Simulation summary

Formula; Space group; Theory; Result
rhombohedral Pd3Pb2Se2; R-3m; r²SCAN+rVV10; "flat-surface solar absorptance 50 %; Q_LSP (−ε′/ε″) at 1064 nm 0.00; reflectivity at 1064 nm 51 %; T_vis (daylight, 10 nm thick film) 25 %; difference in reflectivity between polarization directions at a wavelength of 1064 nm 3 points; principal plasma energy ratio ħω_p,mid/ħω_p,max 0.95"
C54 TiGe2; Fddd; r²SCAN; "flat-surface solar absorptance 43 %; Q_LSP (−ε′/ε″) at 300 nm 0.13; reflectivity at 300 nm 53 %; T_vis (daylight, 10 nm thick film) 20 %; difference in reflectivity between polarization directions at a wavelength of 300 nm 19 points; principal plasma energy ratio ħω_p,mid/ħω_p,max 0.97"
hexagonal BaPtP; P-6m2; r²SCAN; "flat-surface solar absorptance 48 %; Q_LSP (−ε′/ε″) at 633 nm 0.74; reflectivity at 633 nm 57 %; T_vis (daylight, 10 nm thick film) 56 %; difference in reflectivity between polarization directions at a wavelength of 633 nm 48 points"
LiCa2Si3; Fmmm; r²SCAN; "flat-surface solar absorptance 59 %; Q_LSP (−ε′/ε″) at 250 nm 0.45; reflectivity at 250 nm 51 %; T_vis (daylight, 10 nm thick film) 30 %"
cubic AgIr2S4; Fd-3m; r²SCAN; "flat-surface solar absorptance 67 %; T_vis (daylight, 200 nm thick film) 2 %; principal plasma energy ratio ħω_p,mid/ħω_p,max 1"
hexagonal CaMgGa; P-62m; r²SCAN; "flat-surface solar absorptance 36 %; Q_LSP (−ε′/ε″) at 300 nm 0.94; reflectivity at 300 nm 57 %; T_vis (daylight, 10 nm thick film) 25 %; difference in reflectivity between polarization directions at a wavelength of 300 nm 2 points"
Zr2CHF; P3m1; r²SCAN+rVV10; "flat-surface solar absorptance 45 %; Q_LSP (−ε′/ε″) at 1550 nm 0.00; reflectivity at 1550 nm 61 %; difference in reflectivity between polarization directions at a wavelength of 1550 nm 42 points"
hexagonal Sc2SnC; P6_3/mmc; r²SCAN; "flat-surface solar absorptance 47 %; Q_LSP (−ε′/ε″) at 532 nm 0.14; reflectivity at 532 nm 53 %; T_vis (daylight, 10 nm thick film) 33 %; difference in reflectivity between polarization directions at a wavelength of 532 nm 23 points"
tetragonal BaMg2Tl2; I4/mmm; r²SCAN; "flat-surface solar absorptance 42 %; Q_LSP (−ε′/ε″) at 300 nm 0.68; reflectivity at 300 nm 55 %; T_vis (daylight, 10 nm thick film) 31 %; difference in reflectivity between polarization directions at a wavelength of 300 nm 3 points"
cubic IrBe2Al; Fm-3m; r²SCAN; "flat-surface solar absorptance 30 %; Q_LSP (−ε′/ε″) at 633 nm 1.68; reflectivity at 633 nm 74 %; T_vis (daylight, 10 nm thick film) 55 %; difference in reflectivity between polarization directions at a wavelength of 633 nm 0 points; principal plasma energy ratio ħω_p,mid/ħω_p,max 1"
orthorhombic NiHgIn4; Cmmm; r²SCAN; "flat-surface solar absorptance 31 %; Q_LSP (−ε′/ε″) at 633 nm 0.53; reflectivity at 633 nm 70 %; T_vis (daylight, 10 nm thick film) 15 %; difference in reflectivity between polarization directions at a wavelength of 633 nm 8 points; average interband ε2 from 800 to 2500 nm 55.9"
cubic Ti2NbRe; Fm-3m; r²SCAN; "flat-surface solar absorptance 34 %; Q_LSP (−ε′/ε″) at 633 nm 0.00; reflectivity at 633 nm 47 %; T_vis (daylight, 10 nm thick film) 27 %; difference in reflectivity between polarization directions at a wavelength of 633 nm 1 points; average interband ε2 from 800 to 2500 nm 39.7"